First-principles data

monoclinic fergusonite NbLuO4 / r2SCAN meta-GGA / volume: 12 Å³/atom